Computed values

Gd-211 (Gd-211) by DFT-r2SCAN => shear modulus 65.4 GPa, Young's modulus 167 GPa, Poisson ratio 0.28, density 7.77 g/cm³, hydrostatic bulk modulus 125 GPa, universal anisotropy index 0.31
rhombohedral Ni₄Pt₃ [R3] by DFT-r2SCAN => log moment slope with log volume 0.54, hydrostatic bulk modulus 209 GPa
orthorhombic Mg₃Sr₂Zn₆ [Cmmm] by DFT-r2SCAN => plasma frequency 5.18 eV, rms Fermi velocity 7.36 ×10⁵ m/s, resistivity times mean free path 14.5 ×10⁻¹⁶ Ω m², lowest plasma frequency 4.60 eV, highest plasma frequency 5.92 eV, resistivity times mean free path along best axis 10.8 ×10⁻¹⁶ Ω m²
Hf2B3 [Cmcm] by DFT-r2SCAN => permittivity at 633 nm (ε1) 6.0, permittivity at 633 nm (ε2) 16
tetragonal Co₂InNb₂Sb [I4̄2d] by DFT-r2SCAN => rms displacement at 298 K (Sb, c) 0.062 Å, rms displacement at 298 K (Sb, perpendicular to c) 0.061 Å
tetragonal Ge₂RhV₅ [P4̄m2] by DFT-r2SCAN => interband ε2 (3 eV) 17, interband ε2 (5 eV) 8.9
orthorhombic Si₂N₂O (disilicon dinitride oxide) [Cmc2₁], V(Si)–V(O) by DFT-HSE06 (remark: the host may rearrange around v_Si(-2); v_Si can rearrange into a lower defect) => binding energy (positive if they attract) (v_O(0) + v_Si(-2) → v_O–v_Si(-2)) 2.97 eV
Na2GeO3 [Cmc21] by DFT-r2SCAN (remark: signs depend on the cell's orientation) => electrons' part of the Pockels coefficient (r33) -0.03 pm/V, electrons' part of the Pockels coefficient (r13) -0.15 pm/V, electrons' part of the Pockels coefficient (r23) -0.04 pm/V, electrons' part of the Pockels coefficient (r51) -0.14 pm/V, electrons' part of the Pockels coefficient (r42) -0.03 pm/V
tetragonal CdGeK₂Se₄ [I4̄] by GW (G₀W₀@r2SCAN) => computed band gap 3.06 eV
trigonal Br₆LiNpPb [P3̄1c] by r2SCAN+rVV10 shifted to the HSE06 gap => refractive index at long wavelengths 1.95, electronic permittivity 3.80, refractive index at 589 nm 2.00, birefringence at long wavelengths 0.040, birefringence at 589 nm 0.049, Abbe number 23
amorphous GeSbSe (atomic ratio Ge:Sb:Se = 32:38:30) by r2SCAN with HSE06's shift (remark: a learned potential made the glass; this method failed a lab check: Tauc gap, between like materials) => computed Tauc gap 0.288 eV
tetragonal Al₂CuNiRu₂ [P4mm], -0.5% uniaxial deformation along [100] by DFT-PBEsol => density of states within about 0.4 eV of the Fermi level 0.851 states/eV per atom, energy relative to the unstrained cell 0.130 meV/atom, uniaxial stress, positive in tension -0.716 GPa
cubic CsCl(110) on top of cubic InP(110) by r2SCAN+rVV10 with HSE06 band edges => valence offset (film less substrate) -2.90 eV, conduction offset (film less substrate) 2.30 eV
BaGa2In2O7 [R32] by DFT-HSE06 => mean electron mass 0.46 electron masses
orthorhombic CuLaSSrTe₂ [Cmcm] by r2SCAN+rVV10 => nearest neighbours (Cu–S) 2.51 Å, nearest neighbours (Cu–Te) 2.63 Å, nearest neighbours (La–S) 2.88 Å, nearest neighbours (Sr–S) 3.08 Å
tetragonal CoEuGe₃ [I4mm] by SevenNet-l3i5 (machine-learned potential) => energy of formation -0.51 eV per atom
orthorhombic Co₄Ge₄Nb₂Zr [Immm] by DFT-r2SCAN => volume 14.1 Å³ per atom
monoclinic Cd₃LiO₄Rb [Cm] by DFT-r2SCAN => lowest optical phonon at the zone centre (negative if imaginary) 63.03 cm⁻¹
monoclinic hafnium dioxide [P2₁/c], Ta(Hf)–La(Hf) by PBE0 (remark: the host may rearrange around La_Hf–Ta_Hf(+2); the host may rearrange around La_Hf(+1)) => binding energy (positive if they attract) (La_Hf(+1) + Ta_Hf(+1) → La_Hf–Ta_Hf(+2)) 0.07 eV
monoclinic Ag₂GeHgS₃Te [Cm], (110) face, terminated by half a plane of Hg, with Te beneath and, on the other side, terminated by half a plane of Hg, with S beneath by r2SCAN+rVV10 => mean surface energy 0.41 J/m², mean tensile surface stress averaged over directions 0.2 N/m
orthorhombic P₂Ra₂Zn [Ibam] by DFT-HSE06 => computed band gap 1.27 eV
Ca3Si9B36C [R3m] by DFT-r2SCAN => mean phonon frequency (Ca) 201 cm-1, mean phonon frequency (Si) 383 cm-1, mean phonon frequency (B) 698 cm-1, mean phonon frequency (C) 773 cm-1
tetragonal Ag₂HgS₄Si [I4̄2m], point defect S(Si), in the growth limit that most favours this defect by r2SCAN with HSE06 band edges => formation energy with Fermi level at valence band top (charge +2) 1.19 eV, formation energy with Fermi level at valence band top (charge +1) 1.63 eV, formation energy with Fermi level at valence band top (charge 0) 2.24 eV, formation energy with Fermi level at valence band top (charge -1) 3.34 eV, formation energy with Fermi level at valence band top (charge -2) 4.64 eV
monoclinic Nb₅S₁₂Zn [P2/c] by optB88-vdW => volume 19.9 Å³ per atom
monoclinic Cl₄Cs₂F₂Re [C2/m] by r2SCAN+rVV10 => volume 26.0 Å³ per atom
In3AlP4 [P-43m], P vacancy, in the growth that favours it most by r2SCAN with HSE06 band edges (remark: further charges may be stable) => formation energy with Fermi level in mid gap 2.34 eV
trigonal CrCu₂GaO₄ [P3̄m1], moments aligned ↑↑↓ by N12 => net moment 0.12 μB per atom
hexagonal AlGaPt₂Ti₂ [P6̄m2] by DFT-r2SCAN => log moment slope with log volume 3.14, hydrostatic bulk modulus 164 GPa
Sc5Ag4Ga [P4/mmm] by DFT-r2SCAN (remark: metallic, and in good metals electrons carry most of the heat) => bulk over shear modulus 2.46, longitudinal sound speed 4.72 km/s, transverse sound speed 2.43 km/s, mean sound speed 2.72 km/s, Debye temperature 300 K, minimum lattice thermal conductivity 0.73 W/(m K)
Ta5WCo4 [P4/mmm] by EAM (force field) => volume 14.8 Å³ per atom
rhombohedral In₂Mg₂SrZn₂ [R3̄m] by DFT-r2SCAN => mean Bader charge (Sr) 1.38 e, mean Bader charge (Mg) 1.41 e, mean Bader charge (Zn) -0.56 e, mean Bader charge (In) -1.54 e
orthorhombic AgBiCa [Pnma] by r2SCAN+rVV10 => absorption of a small sphere in water (400 to 700 nm) 8.0 μm²/μm³, absorption of a small sphere in water (700 to 1350 nm) 1.8 μm²/μm³